Formula	Space group	Functional	Remark	Result
F8 Pd2 Ru1	C2/m	r2SCAN	-	me* 34.00 m₀
PdZn	C2/m	r2SCAN	-	closest Pd–Zn contact distance 2.61 Å
Nb1 Ta2 W5	I4/mmm	rMS-RPBEl	-	V/N 16 Å³/atom
Cl1 Dy1 S1	P21/c	HSE06	4f levels left out	calculated minimum direct band gap 3.86 eV